DFT results

Q: What does r2SCAN+rVV10 give for I-42d CuAlSe2(110) on Fd-3m Ge(110) (remark: not checked against measurements)?
A: The valence-band edge of CuAlSe<sub>2</sub> above that of Ge is -0.81 eV and the conduction-band edge of CuAlSe<sub>2</sub> above that of Ge is 0.34 eV.

Q: What does r2SCAN+rVV10 with HSE06 band edges give for tetragonal CuGaSe<sub>2</sub>(110) covered by cubic TbNiSb(110) (remark: 4f levels left out)?
A: The valence-band edge of TbNiSb above that of CuGaSe<sub>2</sub> is 0.525 eV and the conduction-band edge of TbNiSb above that of CuGaSe<sub>2</sub> is -0.392 eV.

Q: What does r2SCAN+rVV10 with HSE06 band edges give for hexagonal WS<sub>2</sub>(0001) covered by rhombohedral LaAlO<sub>3</sub>(10-11), fit 2?
A: The valence-band edge of LaAlO<sub>3</sub> above that of WS<sub>2</sub> is -1.71 eV and the conduction-band edge of LaAlO<sub>3</sub> above that of WS<sub>2</sub> is 2.03 eV.

Task: estimate the r2SCAN+rVV10 with HSE06 band edges result for Pnma Mg2SiO4(100) on Pmn21 Cu3AsS4(110).
Answer: valence-band edge of Mg<sub>2</sub>SiO<sub>4</sub> above that of Cu<sub>3</sub>AsS<sub>4</sub> -1.83 eV and conduction-band edge of Mg<sub>2</sub>SiO<sub>4</sub> above that of Cu<sub>3</sub>AsS<sub>4</sub> 3.99 eV

Q: What does r2SCAN+rVV10 with HSE06 band edges give for 2H-AgAlO<sub>2</sub>(10-10) covered by hexagonal InN(11-20)?
A: The valence-band edge of InN above that of AgAlO<sub>2</sub> is 1.28 eV and the conduction-band edge of InN above that of AgAlO<sub>2</sub> is -0.91 eV.

Q: What does r2SCAN+rVV10 with HSE06 band edges give for orthorhombic Rb<sub>2</sub>P<sub>3</sub>(111) covered by monoclinic Y<sub>2</sub>GeO<sub>5</sub>(110)?
A: The valence-band edge of Y<sub>2</sub>GeO<sub>5</sub> above that of Rb<sub>2</sub>P<sub>3</sub> is -3.22 eV and the conduction-band edge of Y<sub>2</sub>GeO<sub>5</sub> above that of Rb<sub>2</sub>P<sub>3</sub> is 1.29 eV.

Q: What does r2SCAN+rVV10 with dielectric-dependent hybrid r2SCAN band edges give for I-42d CuInS2(110) on F-43m CuCl(110) (remark: this method missed its lab check)?
A: The valence-band edge of CuInS<sub>2</sub> above that of CuCl is 0.50 eV and the conduction-band edge of CuInS<sub>2</sub> above that of CuCl is -1.39 eV.

Q: What does r2SCAN+rVV10 with HSE06 band edges give for orthorhombic antiperovskite Sr<sub>3</sub>SiO(100) covered by cubic NaCl(100)?
A: The valence-band edge of NaCl above that of Sr<sub>3</sub>SiO is -5.87 eV and the conduction-band edge of NaCl above that of Sr<sub>3</sub>SiO is 0.13 eV.

Q: What does r2SCAN+rVV10 with HSE06 band edges give for trigonal MgBr<sub>2</sub>(0001) covered by cubic NaF(100)?
A: The valence-band edge of NaF above that of MgBr<sub>2</sub> is -0.71 eV and the conduction-band edge of NaF above that of MgBr<sub>2</sub> is 2.67 eV.

Task: estimate the r2SCAN+rVV10 with HSE06 band edges result for orthorhombic Ca<sub>2</sub>Si(100) covered by cubic GaN(110).
Answer: valence-band edge of GaN above that of Ca<sub>2</sub>Si -1.84 eV and conduction-band edge of GaN above that of Ca<sub>2</sub>Si 0.492 eV

Q: What does r2SCAN+rVV10 with HSE06 band edges give for γ-Bi<sub>2</sub>MoO<sub>6</sub>(100) covered by cubic SiGe(110)?
A: The valence-band edge of SiGe above that of Bi<sub>2</sub>MoO<sub>6</sub> is 2.60 eV and the conduction-band edge of SiGe above that of Bi<sub>2</sub>MoO<sub>6</sub> is 0.56 eV.

Q: What does r2SCAN+rVV10 with HSE06 band edges give for cubic GaAs(110) covered by defect chalcopyrite ZnIn<sub>2</sub>Se<sub>4</sub>(100)?
A: The valence-band edge of ZnIn<sub>2</sub>Se<sub>4</sub> above that of GaAs is -0.657 eV and the conduction-band edge of ZnIn<sub>2</sub>Se<sub>4</sub> above that of GaAs is -0.146 eV.

Q: What does r2SCAN+rVV10 give for tetragonal AgInS<sub>2</sub>(110) covered by chalcopyrite MgGeAs<sub>2</sub>(110), fit 3 (remark: this method missed its lab check)?
A: The valence-band edge of MgGeAs<sub>2</sub> above that of AgInS<sub>2</sub> is 0.46 eV and the conduction-band edge of MgGeAs<sub>2</sub> above that of AgInS<sub>2</sub> is 0.89 eV.

Q: What does r2SCAN+rVV10 with HSE06 band edges give for rock-salt NaI(100) covered by L-Mg<sub>2</sub>NF(001)?
A: The valence-band edge of Mg<sub>2</sub>NF above that of NaI is 1.53 eV and the conduction-band edge of Mg<sub>2</sub>NF above that of NaI is 0.73 eV.

Task: estimate the r2SCAN+rVV10 with HSE06 band edges result for orthorhombic PbZrO<sub>3</sub>(001) covered by cubic CaSe(100).
Answer: valence-band edge of CaSe above that of PbZrO<sub>3</sub> 1.72 eV and conduction-band edge of CaSe above that of PbZrO<sub>3</sub> 1.03 eV

Task: estimate the r2SCAN+rVV10 with HSE06 band edges result for cubic Cu<sub>3</sub>VS<sub>4</sub>(110) covered by rhombohedral MoS<sub>2</sub>(0001).
Answer: valence-band edge of MoS<sub>2</sub> above that of Cu<sub>3</sub>VS<sub>4</sub> -0.414 eV and conduction-band edge of MoS<sub>2</sub> above that of Cu<sub>3</sub>VS<sub>4</sub> -1.01 eV